Q: What does HSE06 give for CuGeAsTe (I2_12_12_1, No. 24)?
A: The volume of the unit cell is 391.4 Å³ and the number of atoms in the cell is 16.

Q: What does r²SCAN give for Ba2Ag2Al (C2/c, No. 15)?
A: The volume of the unit cell is 607.8 Å³ and the number of atoms in the cell is 20.

Q: What does PET-OMAD-S (machine-learned potential) give for rhombohedral Bi (R-3m, No. 166)?
A: The volume of the unit cell (hexagonal axes, 6 atoms) is 206.5 Å³ and the volume per atom is 34.41 Å³.

Task: estimate the r²SCAN result for CdHg2SSeTe (Imm2).
Answer: volume of the unit cell 360.7 Å³ and number of atoms in the cell 12

Q: What does PBEsol give for CaCu3Ge4O12 (Im-3, No. 204)?
A: The volume of the unit cell (40 atoms) is 378.3 Å³.

Task: estimate the LDA result for zinc-blende MgTe.
Answer: volume of the unit cell 258.3 Å³, number of atoms in the cell 8 and volume per atom 32.28 Å³

Task: estimate the PBEsol result for In2AlGaSe4 (P1, No. 1).
Answer: volume of the unit cell 206.2 Å³, number of atoms in the cell 8 and volume per atom 25.78 Å³

Q: What does MACE-MPA-0 (machine-learned potential) give for CoNiCuAl (F-43m) (remark: not the ground state)?
A: The volume of the unit cell is 185.9 Å³ and the number of formula units Z is 4.